Q: What does r²SCAN give for migration of the P interstitial in trigonal O2Si (P3_221) (α-quartz, 1+ charge state) (remark: The lowest form's or the saddle's largest moves, in the smaller cell and then in HSE06, add up to over 0.8 Å, so HSE06's value is less sure)?
A: The migration energy along [0 0 1] is 0.98 eV and the migration barrier ΔEm in all three dimensions (upper limit) is 1.11 eV.

Q: What does r²SCAN give for migration of the Ni interstitial in hexagonal CSi (P6_3mc) (4H, neutral charge state)?
A: The migration energy barrier Em parallel to the (0 0 1) plane is 1.78 eV and the migration barrier ΔEm in all three dimensions (upper limit) is 2.39 eV.

Task: estimate the HSE06 result for migration of the C interstitial in OZn (2+ charge state) (remark: this method missed its lab check).
Answer: energy barrier for diffusion within the (0 0 1) plane 1.30 eV

Q: What does r²SCAN give for migration of the P interstitial in TeZn (1+ charge state)?
A: The migration barrier in all three dimensions is 0.79 eV.

Task: estimate the HSE06 result for migration of the Pd interstitial in orthorhombic HfO2 (Pca2_1) (polar orthorhombic, 2+ charge state).
Answer: migration energy along [0 0 1] 2.14 eV

Q: What does r²SCAN give for migration of the H interstitial in AlN (1- charge state) (remark: this method missed its lab check)?
A: The migration energy along the [0 0 1] direction is 1.89 eV.

Q: What does HSE06 give for migration of the O interstitial in GeSi (ordered zinc-blende, neutral charge state) (remark: The final single points moved r2SCAN's barrier by -0.16 eV, so it depends on the k-points, or on which electronic state a run finds)?
A: The migration energy for three-dimensional diffusion is 2.30 eV.

Q: What does HSE06 give for migration of the Cl interstitial in rhombohedral AlLaO3 (R-3c) (rhombohedral, 1- charge state) (remark: The lowest form's or the saddle's largest moves, in the smaller cell and then in HSE06, add up to over 0.8 Å, so HSE06's value is less sure)?
A: The migration barrier in all three dimensions is 0.99 eV.

Q: What does r²SCAN give for migration of the Ru interstitial in AsGa (neutral charge state, unpaired electrons: 2) (remark: The search reached its limit of time before it had tried every likely hop, so a lower path is likelier than usual)?
A: The migration energy for three-dimensional diffusion is 0.88 eV.

Task: estimate the HSE06 result for migration of the Co interstitial in cubic C (Fd-3m) (diamond-cubic, 1+ charge state, unpaired electrons: 2).
Answer: migration barrier in all three dimensions 0.97 eV

Task: estimate the HSE06 result for Ag migration by the interstitial mechanism in SnO (P4/nmm) (tetragonal, charge +1).
Answer: migration energy barrier Em parallel to the (0 0 1) plane 0.43 eV